Computed values

Formula  Symmetry  Theory  States at the Fermi level [per eV per atom]
Ba6Ir2In  Immm, no. 71  DFT-r2SCAN  0.51
Hf2AgIn3  P4/mmm, no. 123  DFT-r2SCAN  0.47
Ba2Pd6AuP  C2/m, no. 12  DFT-r2SCAN  0.30
Ra2EuUO6  P21/c, no. 14  DFT-r2SCAN  1.08
Pd6Zn5Al  Immm, no. 71  DFT-r2SCAN  0.24
SrPd6As2  P4/mmm, no. 123  DFT-r2SCAN  0.61
Ca2Pt3Ge5  Cmc21, no. 36  DFT-r2SCAN  0.28
Sr2AgAu7  P-4m2  DFT-r2SCAN  0.39
PuSnOSe2  P4/nmm, no. 129  r2SCAN+rVV10  0.51
Ca2La3NpN6  P-1, no. 2  DFT-r2SCAN  0.008
Sc2TiRu2  Cmmm  DFT-r2SCAN  0.45
CaNiAl3  P21/m, no. 11  DFT-r2SCAN  0.42